Calculations on strontium titanium oxide (SrTi5O11) [Pnma] with r2SCAN, harmonic yield a top of the phonon spectrum by r2SCAN of 919 cm⁻¹, a lowest frequency by r2SCAN among the waves that double the primitive cell (negative if imaginary) of 39.6 cm⁻¹ and a ratio of the lowest phonon gap's upper edge to its lower (1 if there is no gap) by r2SCAN of 1. With r2SCAN, harmonic, we obtain for Ti9O2N4 [P-3c1] a top of the phonon spectrum by r2SCAN of 645 cm⁻¹, a lowest phonon among the waves that double the cell (negative if imaginary) by r2SCAN of 57 cm⁻¹, a ratio of the lowest phonon gap's upper edge to its lower (1 if there is no gap) by r2SCAN of 1.05 and a harmonic heat capacity per volume at 298 K by r2SCAN of 2.845 MJ/(m³·K). Calculations on scandium nickel carbide (Sc3NiC4) [Immm] with r2SCAN, harmonic yield a top of the phonon spectrum by r2SCAN of 1039 cm⁻¹, a lowest phonon among the waves that double the cell (negative if imaginary) by r2SCAN of 125 cm⁻¹, a ratio of the lowest phonon gap's upper edge to its lower (1 if there is no gap) by r2SCAN of 1.1 and a harmonic heat capacity per volume at 298 K by r2SCAN of 2.714 MJ/(m³·K).